## CrFeNi2 (I4/mmm)
r²SCAN results
hull distance: 90 meV per atom
cohesive energy: 4.37 eV atom⁻¹
D(EF): 0.42 per eV per atom
bare electronic specific heat coefficient γ: 3.92 mJ/(mol K²)
ρ_calc: 8.19 g/cm^3